Calculations on zirconium(IV) telluride [R-3m] with rev-vdW-DF2 yield a unit cell volume (hexagonal axes) of 279.3 Å³, a number of atoms in the cell of 9 and a volume per atom of 31.03 Å³. Calculations on RhCoAl2 intermetallic [Fm-3m] with SevenNet-l3i5 (machine-learned potential) yield a conventional cell volume (16 atoms) of 203.6 Å³. Calculations on the cesium rubidium bromide CsRbBr2 [P4/mmm] with SevenNet-l3i5+D3(BJ) (machine-learned potential) yield a volume of the unit cell of 150.9 Å³ and a number of formula units Z of 1. With r2SCAN+rVV10, we obtain for BS [R-3m] a volume of the conventional unit cell (hexagonal axes) of 330.5 Å³, a number of formula units Z of 12 and a volume per atom of 13.77 Å³. Calculations on ThBi2B2O8 [R-3m] with r2SCAN+rVV10 yield a volume of the unit cell (hexagonal axes) of 430.6 Å³ and a number of atoms in the cell of 39. With DFT (PBEsol), we obtain for V2CrCo9 intermetallic [P4/mmm] a unit cell volume of 123.8 Å³, a number of formula units Z of 1 and a volume per atom of 10.31 Å³. With HSE06 hybrid DFT, we obtain for Cd2ZnSe3 [Imm2] a unit-cell volume of 322.9 Å³ and a number of atoms in the cell of 12. Calculations on the barium magnesium selenide BaMg2Se3 [Immm] with DFT (PBEsol) yield a unit cell volume (Z = 2) of 309.3 Å³ and a volume per atom of 25.77 Å³. Calculations on RbNaAg2Se2Te4 [C2] with DFT (PBEsol) yield a conventional cell volume of 603.4 Å³, a number of atoms in the cell of 20 and a volume per atom of 30.17 Å³. Calculations on the ytterbium ruthenium oxide YbRu2O4 [P2/m] with PET-OMat-S (machine-learned potential) yield a unit cell volume (Z = 2) of 178.0 Å³. Calculations on the barium silver zinc antimonide BaAgZnSb2 [P4/nmm] with r2SCAN meta-GGA yield a unit-cell volume (Z = 2) of 278.5 Å³. Calculations on AlIn2NAs2 [I-4m2] with r2SCAN+SOC yield a volume of the conventional unit cell of 261.1 Å³ and a number of atoms in the cell of 12. With DFT (PBEsol), we obtain for the lithium thallium zinc selenide LiTlZnSe2 [C2/m] a cell volume (20 atoms) of 462.3 Å³. Calculations on YNi2Mg3 intermetallic [P6/mmm] with HSE03 yield a unit-cell volume of 111.9 Å³ and a number of formula units Z of 1. Calculations on TiRh5 intermetallic [Cmmm] with PET-MAD-S 1.6 (machine-learned potential) yield a conventional cell volume (Z = 2) of 167.5 Å³. With DFT (PBEsol), we obtain for zinc tin trioxide [C2/m] a volume of the unit cell of 270.0 Å³ and a number of formula units Z of 4. Calculations on ZrMoN2 [P-6m2] with DFT (PBEsol) yield a unit-cell volume (Z = 1) of 42.79 Å³. With PBEsol+D3(BJ), we obtain for C6H6N2OS2 [P2_1] a volume of the conventional unit cell (34 atoms) of 360.1 Å³. With PET-OMAD-S (machine-learned potential), we obtain for Zn4TeS3 [P-43m] a unit cell volume (8 atoms) of 170.1 Å³. With DFT (PBE), we obtain for the lead bismuth niobium oxide Pb2BiNbO6 [P4/mmm] a unit cell volume of 159.1 Å³, a number of atoms in the cell of 10 and a volume per atom of 15.91 Å³. With r2SCAN+rVV10, we obtain for Cs3HfTe3I [P63] a unit cell volume (Z = 2) of 712.2 Å³ and a volume per atom of 44.51 Å³. Calculations on mercury monoxide [P3_221] with PET-OMat-S+D3(BJ) (machine-learned potential) yield a cell volume V of 101.0 Å³ and a number of formula units Z of 3. Calculations on SnSSe [P2/m] with PBE+D3(BJ) yield a cell volume V (6 atoms) of 144.5 Å³. Calculations on the hafnium niobium vanadium sulfide Hf2NbV5S12 [P1] with DFT (PBEsol) yield a cell volume V (20 atoms) of 373.7 Å³.